* Pb3(B3O7)(NO3) (space group Pnma, No. 62): revPBE+D3 (remark: D3 may have made this false) volume of the unit cell (Z = 4) 944.5 Å³, volume per atom 13.89 Å³
* cubic diamond (C): DFT (PBEsol) volume of the unit cell (8 atoms) 45.02 Å³
* ZrO2 (space group Pbcn, No. 60): rigid-ion Morse (force field) volume of the unit cell 458.5 Å³, number of atoms in the cell 36
* PbSnI6 (space group R3, No. 146): rev-vdW-DF2 volume of the unit cell (hexagonal axes, Z = 3) 991.1 Å³
* beta-H2CdO2: PET-MAD-S 1.6+D3(BJ) (machine-learned potential) volume of the unit cell (5 atoms) 48.85 Å³
* TiNbMo2N4 (space group P-3m1, No. 164): DFT (PBEsol) volume of the unit cell 157.8 Å³, number of atoms in the cell 16, volume per atom 9.864 Å³
* IrPb4 (space group P4/nbm, No. 125): r2SCAN meta-GGA volume of the unit cell (Z = 2) 267.5 Å³
* NiCuAl (space group Cmcm, No. 63): DFT (PBEsol) volume of the unit cell (12 atoms) 139.5 Å³, volume per atom 11.63 Å³
* RuSi2 (space group Fm-3m): SCAN volume of the unit cell (Z = 4) 178.1 Å³
* InZr4N5 (space group I4/m, No. 87): r2SCAN meta-GGA volume of the unit cell (20 atoms) 244.6 Å³
* LuCd4O(BO3)3 (space group Cm, No. 8): RPBE volume of the unit cell 454.7 Å³, number of atoms in the cell 36, volume per atom 12.63 Å³
* Li2Cu2SiTe4 (space group Pnma, No. 62): r2SCAN meta-GGA volume of the unit cell 883.4 Å³, number of formula units Z 4, volume per atom 24.54 Å³
* WMoSSe3 (space group P21/m, No. 11): rev-vdW-DF2 volume of the unit cell (12 atoms) 239.5 Å³
* Ag2MnGeS4 (space group I-4, No. 82): r2SCAN meta-GGA volume of the unit cell (16 atoms) 353.3 Å³
* Pb2Mg2S3Se (space group R3m, No. 160): DFT (PBEsol) volume of the unit cell (hexagonal axes) 532.6 Å³, number of formula units Z 3
* Ba6Sn2PbGe3 (space group C2, No. 5): PET-OMat-S (machine-learned potential) volume of the unit cell 910.9 Å³, number of atoms in the cell 24
* GdIn3 (space group Pm-3m): BLYP volume of the unit cell (Z = 1) 110.5 Å³, volume per atom 27.63 Å³
* Na3Ca2TaO6 (space group Fddd, No. 70): HSE06 hybrid DFT volume of the unit cell 1226 Å³, number of atoms in the cell 96
* ScInS3 (space group P21/m, No. 11): HSE06+D3 volume of the unit cell (10 atoms) 247.2 Å³
* LuGaTe2 (space group Fd-3m, No. 227): r2SCAN meta-GGA volume of the unit cell 1933 Å³, number of formula units Z 16, volume per atom 30.21 Å³
* MgRhCoSi (space group F-43m, No. 216): r2SCAN meta-GGA volume of the unit cell 196.3 Å³, number of formula units Z 4
* Rh2Ni3 (space group Immm, No. 71): DFT (PBEsol) volume of the unit cell (Z = 2) 117.0 Å³, volume per atom 11.70 Å³
* Y2O3 (space group R-3c): PET-OMAD-S (machine-learned potential) volume of the unit cell (hexagonal axes, Z = 6) 427.7 Å³, volume per atom 14.26 Å³
* Zr2AlC MAX phase (space group P63/mmc): r2SCAN meta-GGA volume of the unit cell 139.2 Å³, number of atoms in the cell 8